Calculated properties

Task: estimate the r2SCAN+rVV10 result for SrZn2P2(0001) covered by Mo3Si(111).
Answer: closest atomic contact across the interface 2.45 Å and interface dipole (ID) -0.19 eV

Task: estimate the r2SCAN+rVV10 result for R32 Ni3S2(01-12) on Pn-3m Ag2O(110).
Answer: closest atomic contact across the interface 1.83 Å

Task: estimate the r2SCAN+rVV10 result for WSe2(0001) covered by HfC(100).
Answer: closest atomic contact across the interface 3.08 Å and interface dipole (ID) 0.0988 eV

Q: What does r2SCAN+rVV10 give for P4/mbm Mo3B2(100) on R-3m BaNiF6(11-20)?
A: The closest atomic contact across the interface is 1.96 Å and the interface dipole (ID) is -2.57 eV.

Task: estimate the r2SCAN+rVV10 result for CaPtO3(010) covered by Ba2ZrO4(001).
Answer: closest atomic contact across the interface 2.24 Å

Task: estimate the r2SCAN+rVV10 result for GdNbO4(010) covered by YZn(110).
Answer: closest atomic contact across the interface 2.17 Å and interface dipole (ID) 0.11 eV

Task: estimate the r2SCAN+rVV10 result for InGaAs2(100) [zincblende (110)] covered by CuAl(001).
Answer: closest atomic contact across the interface 2.40 Å and interface dipole (ID) 0.09 eV

Task: estimate the r2SCAN+rVV10 result for ScPO4(110) covered by ThP(100).
Answer: closest atomic contact across the interface 2.51 Å and interface dipole (ID) -0.74 eV

Q: What does r2SCAN+rVV10 give for B6O(01-12) covered by tetragonal MoO2(101)?
A: The closest atomic contact across the interface is 1.43 Å and the interface dipole (ID) is -1.82 eV.

Task: estimate the r2SCAN+rVV10 result for P-4m2 AlInP2(001) [zincblende (100)] on F-43m ZnSe(100), fit 2.
Answer: minimum atom–atom separation across the interface 2.32 Å

Task: estimate the r2SCAN+rVV10 result for Ti3InN(100) covered by NbP(001).
Answer: closest atomic contact across the interface 2.19 Å

Q: What does r2SCAN+rVV10 give for MgI2(0001) covered by Sb(0001)?
A: The closest atomic contact across the interface is 4.17 Å and the interface dipole (ID) is 0.292 eV.

Task: estimate the r2SCAN+rVV10 result for Ag2ZnSiO4(010) covered by Al(100).
Answer: closest atomic contact across the interface 1.82 Å and interface dipole (ID) -0.559 eV

Q: What does r2SCAN+rVV10 give for Fm-3m TiN(100) on I-42d AgGaS2(101)?
A: The closest atomic contact across the interface is 1.99 Å and the interface dipole (ID) is -1.95 eV.

Task: estimate the r2SCAN+rVV10 result for ScVO4(100) covered by Na(110).
Answer: closest atomic contact across the interface 2.27 Å and interface dipole (ID) -1.94 eV

Task: estimate the r2SCAN+rVV10 result for CuSbS2(001) covered by TiIr3(100).
Answer: closest atomic contact across the interface 2.29 Å and interface dipole (ID) 0.38 eV

Q: What does r2SCAN+rVV10 give for Li3P(0001) covered by Ni3P(110)?
A: The closest atomic contact across the interface is 2.27 Å and the interface dipole (ID) is 2.57 eV.

Q: What does r2SCAN+rVV10 give for CuAlTe2(110) covered by Pd(111)?
A: The closest atomic contact across the interface is 2.34 Å and the interface dipole (ID) is 0.762 eV.

Task: estimate the r2SCAN+rVV10 result for cubic ZnS(110) covered by TaAs(103), coincidence cell 2.
Answer: closest atomic contact across the interface 2.44 Å and interface dipole (ID) 0.0327 eV

Q: What does r2SCAN+rVV10 give for RuAs2(010) covered by PrH2(110)?
A: The closest atomic contact across the interface is 1.73 Å and the interface dipole (ID) is -3.07 eV.

Task: estimate the r2SCAN+rVV10 result for SrSb2O6(10-12) covered by HfRu(100).
Answer: closest atomic contact across the interface 1.86 Å and interface dipole (ID) -0.05 eV

Task: estimate the r2SCAN+rVV10 result for P6/mmm TaB2(0001) on I-42d ZnGeAs2(110).
Answer: closest atomic contact across the interface 2.49 Å and interface dipole (ID) 0.426 eV

Q: What does r2SCAN+rVV10 give for P-43m Cu3TaTe4(100) on C2/m Ga2O3(100)?
A: The closest atomic contact across the interface is 1.95 Å.

Q: What does r2SCAN+rVV10 give for Ba2TiO4(001) covered by TiN(100)?
A: The closest atomic contact across the interface is 2.10 Å and the interface dipole (ID) is 1.50 eV.

Q: What does r2SCAN+rVV10 give for Im-3m Na(100) on Fm-3m KF(100)?
A: The closest atomic contact across the interface is 2.38 Å and the interface dipole (ID) is 2.26 eV.

Task: estimate the r2SCAN+rVV10 result for Zn2SnO4(001) [spinel (100)] covered by Au(100), coincidence cell 2.
Answer: closest atomic contact across the interface 2.31 Å and interface dipole (ID) 0.541 eV

Q: What does r2SCAN+rVV10 give for SrBi2Ta2O9(100) covered by SrMoO4(001)?
A: The closest atomic contact across the interface is 2.35 Å and the interface dipole (ID) is -1.04 eV.

Task: estimate the r2SCAN+rVV10 result for AlInP2(112) [zincblende (110)] covered by ZrRu(110).
Answer: closest atomic contact across the interface 2.42 Å and interface dipole (ID) -0.14 eV

Q: What does r2SCAN+rVV10 give for Fd-3m ZrW2(100) on Pnma PrScO3(100)?
A: The closest atomic contact across the interface is 2.11 Å and the interface dipole (ID) is 0.78 eV.

Q: What does r2SCAN+rVV10 give for monoclinic HfZrO4(10-2) [ferroelectric hafnia (210)] covered by Pt(111)?
A: The closest atomic contact across the interface is 2.01 Å and the interface dipole (ID) is 0.631 eV.

Q: What does r2SCAN+rVV10 give for HfSiO4(110) covered by BaMoO3(100)?
A: The closest atomic contact across the interface is 2.09 Å and the interface dipole (ID) is -1.02 eV.

Q: What does r2SCAN+rVV10 give for Ba2In2O5(100) covered by LiZn(100)?
A: The closest atomic contact across the interface is 1.83 Å.